Within r²SCAN, GdZr2Ir3Sb3 in Imm2 is found to have a volume of the conventional unit cell of 396.2 Å³ and a number of atoms in the cell of 18.
Within r²SCAN+D4, CuNb2Se12Tl3 in P21/c is found to have a cell volume (72 atoms) of 1968 Å³ and a volume per atom of 27.33 Å³.
Within PBEsol, Ni4Ti in I4/m is found to have a cell volume (10 atoms) of 111.7 Å³ and a volume per atom of 11.17 Å³.
NbO in Pm-3m was studied in PBEsol, where its unit cell volume (Z = 3) equals 73.48 Å³.